Ta8W2Mo in C2/m by r2SCAN meta-GGA → Ta–W nearest-neighbor distance 2.71 Å, Ta–Mo nearest-neighbor distance 2.74 Å
ZnHg₂CdS₄ in R3m, no. 160, substitutional Al on the Zn site, substitution level 1/4 by PET-MAD-S 1.6 (machine-learned potential) → substitution energy -0.57 eV
1L-PdSe₂ supported on Nb(110) by r²SCAN+rVV10 (remark: the sheet didn't stay whole) → unrelaxed interfacial cleavage energy 4.97 J/m², height of the monolayer above the substrate surface 2.03 Å, work function Φ of the contact 4.69 eV, vacuum-level shift ΔE_vac upon sheet adsorption 0.608 eV
Nb₄SnC₂Bi in P-6m2, no. 187 by r2SCAN meta-GGA → Nb 4d contribution to N(EF) in states per eV per Nb atom 0.75, Sn 5s contribution to N(EF) in states per eV per Sn atom 0.033, Sn 5p contribution to N(EF) in states per eV per Sn atom 0.19, C 2p contribution to N(EF) in states per eV per C atom 0.080, Bi 6s contribution to N(EF) in states per eV per Bi atom 0.029, Bi 6p contribution to N(EF) in states per eV per Bi atom 0.19